Simulation summary

[r2SCAN] Sc2Zn3Ge (Fmmm): Zn–Zn nearest-neighbor distance = 2.43 Å, shortest Zn–Ge distance = 2.47 Å, shortest Sc–Zn distance = 2.92 Å, shortest Sc–Ge distance = 2.95 Å
[r2SCAN] Hf2PtAu3 (P4mm): shortest Hf–Au distance = 2.82 Å, shortest Hf–Pt distance = 2.82 Å, shortest Pt–Au distance = 2.85 Å, Au–Au nearest-neighbor distance = 2.88 Å
[r2SCAN] Sr2Gd2Ge2O (I4/mmm): shortest Gd–O distance = 2.35 Å, shortest Sr–O distance = 2.91 Å, shortest Gd–Ge distance = 3.12 Å
[r2SCAN] V3NiGa4 (Pmn2_1): shortest Ni–Ga distance = 2.54 Å, shortest V–Ga distance = 2.56 Å, Ga–Ga nearest-neighbor distance = 2.57 Å
[r2SCAN] HfRh5 (Cmmm): Rh–Rh nearest-neighbor distance = 2.67 Å, shortest Hf–Rh distance = 2.74 Å
[r2SCAN] Au8In2Al3 (Cmmm): shortest Au–Al distance = 2.58 Å, shortest Au–In distance = 2.83 Å
[r2SCAN] ZrRh2Cu (P4/mmm): shortest Rh–Cu distance = 2.72 Å, shortest Zr–Rh distance = 2.72 Å
[r2SCAN] MnCo2Ni5 (Fmm2): shortest Co–Ni distance = 2.44 Å, Ni–Ni nearest-neighbor distance = 2.45 Å, shortest Mn–Ni distance = 2.48 Å
[r²SCAN+U] MgFeV(P2O7)2 (P1): shortest P–O distance = 1.50 Å, shortest V–O distance = 1.92 Å, shortest Fe–O distance = 1.95 Å, shortest Mg–O distance = 2.01 Å
[r2SCAN] BiNF3 (C2/c): N–N nearest-neighbor distance = 1.09 Å, shortest Bi–F distance = 2.08 Å
[r2SCAN] CaCoNiGe2 (I-4m2): shortest Co–Ge distance = 2.34 Å, shortest Ni–Ge distance = 2.34 Å, shortest Ca–Ge distance = 3.14 Å
[r2SCAN] SrGe2O3S2 (P2_1/c): shortest Ge–O distance = 1.77 Å, shortest Ge–S distance = 2.11 Å, shortest Sr–O distance = 2.68 Å
[r2SCAN] ScZn2Al2 (I4/mmm): Zn–Zn nearest-neighbor distance = 2.31 Å, shortest Zn–Al distance = 2.53 Å, shortest Sc–Zn distance = 3.01 Å
[r2SCAN] V4CrRu5 (P4/mmm): shortest V–Ru distance = 2.47 Å, shortest Cr–Ru distance = 2.73 Å
[r2SCAN] PbCu2F6 (C2/m): shortest Cu–F distance = 1.89 Å, shortest Pb–F distance = 2.45 Å
[r2SCAN] CdNpTiO6 (P-31c): shortest Ti–O distance = 1.97 Å, shortest Np–O distance = 2.06 Å, shortest Cd–O distance = 2.34 Å
[r2SCAN] IrAuIn4 (P4/mmm): shortest Ir–In distance = 2.75 Å, shortest Au–In distance = 2.84 Å
[r2SCAN] Ni2Cu3Ga8 (Cmmm): shortest Ni–Ga distance = 2.37 Å, shortest Cu–Ga distance = 2.52 Å
[r2SCAN] CrFe2Pt (I4/mmm): shortest Cr–Pt distance = 2.63 Å, Fe–Fe nearest-neighbor distance = 2.63 Å
[r²SCAN+rVV10] La8SiBi3Te4 (R-3m): shortest La–Si distance = 3.10 Å, shortest La–Bi distance = 3.24 Å, shortest La–Te distance = 3.27 Å
[r2SCAN] CaCu4Zn4 (I4/m): Cu–Cu nearest-neighbor distance = 2.35 Å, shortest Cu–Zn distance = 2.42 Å, shortest Ca–Zn distance = 3.28 Å
[r²SCAN+rVV10] Na3BiNp2Se6 (C2/m): shortest Bi–Se distance = 2.94 Å, shortest Np–Se distance = 2.94 Å, shortest Na–Se distance = 3.00 Å
[r2SCAN] SrRhF6 (R-3): shortest Rh–F distance = 1.92 Å, shortest Sr–F distance = 2.68 Å
[r²SCAN+rVV10] Rb2NpCl6 (Fm-3m): shortest Np–Cl distance = 2.59 Å, shortest Rb–Cl distance = 3.63 Å